rhombohedral Sr<sub>6</sub>Cd<sub>2</sub>As<sub>2</sub>Te<sub>5</sub> (R-3m, No. 166), neutral tellurium-site vacancy, Te-rich | r2SCAN+rVV10 | E<sub>form</sub>: 3.5 eV
monoclinic Pb<sub>2</sub>HfTiO<sub>6</sub> (Cm, No. 8), neutral lead-site vacancy (site 2 of 2), 30-site supercell, all Δμ = 0 relative to the elemental phases | BLYP (remark: doubtful: it includes the strain energy of another functional's geometry) | E<sub>form</sub>: 4.1 eV
tetragonal HfAlC<sub>2</sub> (P4/mmm, No. 123), neutral carbon-site vacancy (next to 4 Al and 2 Hf), 32-site supercell, all Δμ = 0 relative to the elemental phases | r2SCAN | E<sub>form</sub>: -3.2 eV
monoclinic CoTi<sub>2</sub>O<sub>2</sub>(PO<sub>4</sub>)<sub>2</sub> (P2<sub>1</sub>/c, No. 14), neutral oxygen-site vacancy, 4e site (0.06, 0.75, 0.41), under O-rich conditions | r2SCAN+U | E<sub>form</sub>: 5.0 eV
ZrIr5P (P4/mmm), neutral Ir-on-Zr antisite, 28-atom cell, from the pure elements | LDA (remark: doubtful: it includes the strain energy of another functional's geometry) | E<sub>form</sub>: 4.2 eV
tetragonal YCuIn<sub>5</sub> (P4/mmm, No. 123), neutral indium on the yttrium site, 28-site supercell, all Δμ = 0 relative to the elemental phases | PBEsol (remark: doubtful) | E<sub>form</sub>: 2.5 eV
cubic YSc<sub>7</sub>N<sub>8</sub> (Fm-3m, No. 225), neutral yttrium on the scandium site (site 2 of 2), 32-site supercell, all Δμ = 0 relative to the elemental phases | r2SCAN+D3(BJ)-ATM | E<sub>form</sub>: 1.3 eV
orthorhombic MnFe<sub>6</sub>CoB<sub>4</sub> (Cmm2, No. 35), neutral boron-site vacancy (next to 2 B and 8 Fe), 36-site supercell, all Δμ = 0 relative to the elemental phases | HSE06 (remark: doubtful: it includes the strain energy of another functional's geometry) | E<sub>form</sub>: 1.1 eV
HgZnSSe (Cm), neutral S-on-Se antisite (site 3 of 3), 48-atom cell, from the pure elements | PET-OMat-S+D3(BJ) (machine-learned potential) | E<sub>form</sub>: -0.3 eV
trigonal In<sub>3</sub>As<sub>2</sub>Sb (P-3m1, No. 164), neutral copper in an interstitial position, 24-site supercell, all Δμ = 0 relative to the elemental phases | PBEsol | E<sub>form</sub>: 0.0 eV
TaNbP2 (Pc), neutral Nb interstitial, 32-atom cell, from the pure elements | r2SCAN (remark: doubtful: a label or description may not fit the structure that was computed) | E<sub>form</sub>: 6.9 eV
monoclinic Ge<sub>10</sub>SiC (Cm, No. 8), neutral native silicon interstitial, 36-site supercell, all Δμ = 0 relative to the elemental phases | r2SCAN | E<sub>form</sub>: 0.9 eV
orthorhombic HfZr<sub>2</sub>Ni<sub>4</sub>Bi<sub>4</sub> (Fmm2, No. 42), neutral bismuth-site vacancy (4-fold site), 33-site supercell, all Δμ = 0 relative to the elemental phases | rVV10 (remark: doubtful: it includes the strain energy of another functional's geometry) | E<sub>form</sub>: 3.5 eV
sillenite-type Bi<sub>12</sub>GeO<sub>20</sub>, neutral bismuth-site vacancy, Bi-rich | r2SCAN | E<sub>form</sub>: 5.5 eV
chalcopyrite BeSiAs<sub>2</sub>, neutral beryllium-site vacancy, Be-rich | r2SCAN | E<sub>form</sub>: 2.9 eV
tetragonal Rh<sub>4</sub>Co (I4/m, No. 87), neutral cobalt on the rhodium site, 30-site supercell, μ_Co at the Co-rich limit | r2SCAN (remark: doubtful) | E<sub>form</sub>: 0.1 eV
hexagonal K<sub>3</sub>YSi<sub>2</sub>O<sub>7</sub> (P6<sub>3</sub>/mmc, No. 194), neutral oxygen-site vacancy, O-rich | r2SCAN | E<sub>form</sub>: 6.2 eV
tetragonal Pt<sub>5</sub>InSi (P4/mmm, No. 123), neutral indium-site vacancy, In-rich | r2SCAN (remark: ends as Pt on In's site beside a vacancy of Pt) | E<sub>form</sub>: 2.7 eV
hexagonal Zr<sub>5</sub>RuSb<sub>3</sub> (P6<sub>3</sub>/mcm, No. 193), neutral ruthenium on the zirconium site (7-fold site), 36-site supercell, all Δμ = 0 relative to the elemental phases | PBEsol | E<sub>form</sub>: 1.3 eV
orthorhombic RbBeCl<sub>3</sub> (Cmc2<sub>1</sub>, No. 36), neutral beryllium-site vacancy, 30-site supercell, all Δμ = 0 relative to the elemental phases | SevenNet-l3i5 (machine-learned potential) | E<sub>form</sub>: 5.2 eV
tetragonal Al<sub>2</sub>GeS (I-42d, No. 122), neutral germanium-site vacancy, Ge-rich | r2SCAN | E<sub>form</sub>: 2.4 eV
orthorhombic Sc<sub>5</sub>As<sub>4</sub>Te (Immm, No. 71), neutral scandium-site vacancy, lattice site 2a (0 0 0), μ_Sc at the Sc-rich limit | r2SCAN | E<sub>form</sub>: 2.9 eV
orthorhombic LiTa<sub>2</sub>N<sub>3</sub> (Immm, No. 71), neutral nitrogen-site vacancy, N-rich | r2SCAN | E<sub>form</sub>: 3.0 eV
LiNiF3 (R-3), neutral Ni vacancy (site 2 of 2), 40-atom cell, from the pure elements | r2SCAN | E<sub>form</sub>: 5.0 eV
Y6RhIn2 (P-62m), neutral Y-on-In antisite, 27-atom cell, from the pure elements | LDA (remark: doubtful: it includes the strain energy of another functional's geometry) | E<sub>form</sub>: 1.2 eV
Sn3Ge8Si (Pmm2), neutral Sn vacancy (next to 2 Si and 2 Sn), 24-atom cell, from the pure elements | HSE06 (remark: doubtful: it includes the strain energy of another functional's geometry) | E<sub>form</sub>: 2.0 eV
tetragonal Ba<sub>3</sub>Ir<sub>4</sub>In<sub>4</sub> (I-42m, No. 121), neutral indium on the iridium site, 33-site supercell, all Δμ = 0 relative to the elemental phases | PET-OMat-S (machine-learned potential) | E<sub>form</sub>: 0.3 eV
orthorhombic Na<sub>2</sub>AgP (Cmcm, No. 63), neutral native silver interstitial, 32-site supercell, all Δμ = 0 relative to the elemental phases | PBEsol | E<sub>form</sub>: 1.4 eV
rhombohedral silver bismuth telluride (R-3m, No. 166), neutral tellurium-site vacancy, 28-site supercell, all Δμ = 0 relative to the elemental phases | r2SCAN | E<sub>form</sub>: 1.8 eV
orthorhombic LaSc<sub>2</sub>BiO<sub>6</sub> (Pmm2, No. 25), neutral fluorine in an interstitial position, 30-site supercell, all Δμ = 0 relative to the elemental phases | LDA (remark: doubtful: it includes the strain energy of another functional's geometry) | E<sub>form</sub>: -1.9 eV
ZrCo3Si2 (C2/m), neutral H interstitial, 36-atom cell, from the pure elements | HSE06 (remark: doubtful: it includes the strain energy of another functional's geometry) | E<sub>form</sub>: -0.3 eV
trigonal Pd<sub>2</sub>AuAgSn<sub>4</sub> (P-3m1, No. 164), neutral carbon in an interstitial position, 32-site supercell, all Δμ = 0 relative to the elemental phases | PET-OMat-S (machine-learned potential) | E<sub>form</sub>: 3.5 eV